Calculated properties

[DFT-HSE06] Sr3CaI8 in R-3m: theoretical least direct gap = 4.50 eV, theoretical band gap with spin-orbit coupling = 4.22 eV, theoretical least direct gap with spin-orbit coupling = 4.22 eV
[r²SCAN+rVV10 with HSE06 band edges] InSe3 in P1, As on Se's site, site 1a at 0.98 0.73 0.35, in the growth that favours it most (remark: further charges may be stable): formation energy with Fermi level in mid gap = 0.25 eV
[HSE06+D3] Ga12PoS11 in P3m1: net moment = 0.00 μB per atom
[r²SCAN+rVV10] CrSBr(001) [Pmmn] on top of SnS2(0001) [P-3m1]: work of separation = 0.18 J/m², shortest distance across = 3.49 Å, interface dipole = 0.00 eV
[SevenNet-l3i5 (machine-learned potential)] VFe4AlSi2 in R-3m, -0.75% biaxial strain in the (10-10) plane: lowest optical phonon at the zone centre (negative if imaginary) = 136.2 cm⁻¹
[r²SCAN + SOC] double perovskite Ba2ZnUO6, conduction electrons (remark: The undoped crystal's own electrons and holes change the coefficient by 10 μV/K or more up to 10¹⁹ per cm³ at 900 K, and the second set's often at heavier doping and lower temperature too. Those values, of which some even have their sign reversed, hang on the gap, and on giving electrons and holes the same relaxation time. r2SCAN usually makes a gap too narrow. HSE06 gives these bands a gap of 3.27 eV; The electrons are so heavy that they may hop rather than move in bands, which the calculation assumes): Seebeck coefficient at 300 K (doping 1e+18 per cm³) = -814 μV/K, Seebeck coefficient at 300 K (doping 1e+19 per cm³) = -615 μV/K, Seebeck coefficient at 300 K (doping 1e+20 per cm³) = -416 μV/K, Seebeck coefficient at 300 K (doping 1e+21 per cm³) = -212 μV/K
[r²SCAN+U+rVV10] MnGa2Cl8 in Pc: bulk over shear modulus = 1.71, longitudinal sound speed = 3.04 km/s, transverse sound speed = 1.74 km/s, mean sound speed = 1.94 km/s, Debye temperature = 196 K, minimum lattice thermal conductivity = 0.42 W/(m K)
[r²SCAN+rVV10] Ti3TeS8 in R-3m: layer ionisation energy = 6.34 eV, layer electron affinity = 5.58 eV, layer thickness between outermost nuclei = 2.82 Å, layer strain when freed = 0.0 %, layer spacing in the crystal = 5.90 Å, shortest contact between layers = 3.64 Å
[r²SCAN+U+rVV10] TiCF7 in P2: energy of formation = -2.80 eV per atom
[DFT-HSE06] GaMo2ReO8 in Cm: theoretical band gap = 2.21 eV
[DD-RSH-CAM] Lu3Ga5O12 in Ia-3d, interstitial H: transition level above valence band (+1/-1) = 5.53 eV, transition level below conduction band (+1/-1) = 1.12 eV
[r²SCAN+rVV10] GeSbTe3 in P21/m, isolated sheet, N = 2 layers (remark: doubtful): density of states within about 0.2 eV of the Fermi level = 0.511 states/eV per atom